Calculated properties

AlSbSe$_{4}$ (#12) | r2SCAN+rVV10 | imaginary part of the interband dielectric function at 0.5 eV 1.7 | imaginary part of the interband dielectric function at 0.75 eV 2.9 | imaginary part of the interband dielectric function at 1 eV 3.8 | imaginary part of the interband dielectric function at 1.25 eV 3.2 | imaginary part of the interband dielectric function at 1.5 eV 3.0 | imaginary part of the interband dielectric function at 2 eV 2.8
PaHSeCl (#160) | r2SCAN+rVV10 | imaginary part of the interband dielectric function at 0.5 eV 6.7 | imaginary part of the interband dielectric function at 0.75 eV 3.4 | imaginary part of the interband dielectric function at 1 eV 1.9 | imaginary part of the interband dielectric function at 1.25 eV 1.6 | imaginary part of the interband dielectric function at 1.5 eV 1.1 | imaginary part of the interband dielectric function at 2 eV 0.13
Al$_{2}$Cu$_{2}$Pd$_{2}$HfMg (#115) | r2SCAN meta-GGA | imaginary part of the interband dielectric function at 3 eV 10 | imaginary part of the interband dielectric function at 5 eV 8.8
CuMgCa (#63) | r2SCAN meta-GGA | imaginary part of the interband dielectric function at 3 eV 3.9 | imaginary part of the interband dielectric function at 5 eV 2.6
Rh$_{4}$RaO$_{8}$ (#166) | r2SCAN meta-GGA | imaginary part of the interband dielectric function at 0.5 eV 3.5 | imaginary part of the interband dielectric function at 0.75 eV 2.5 | imaginary part of the interband dielectric function at 1 eV 2.3 | imaginary part of the interband dielectric function at 1.25 eV 1.9 | imaginary part of the interband dielectric function at 1.5 eV 1.4 | imaginary part of the interband dielectric function at 2 eV 0.37
Pt$_{3}$Y$_{2}$ (#12) | r2SCAN meta-GGA | imaginary part of the interband dielectric function at 3 eV 15 | imaginary part of the interband dielectric function at 5 eV 7.2
IrKP (#129) | r2SCAN+rVV10 | imaginary part of the interband dielectric function at 3 eV 8.9 | imaginary part of the interband dielectric function at 5 eV 3.5
Cu$_{2}$ScY (#38) | r2SCAN meta-GGA | imaginary part of the interband dielectric function at 3 eV 8.4 | imaginary part of the interband dielectric function at 5 eV 5.2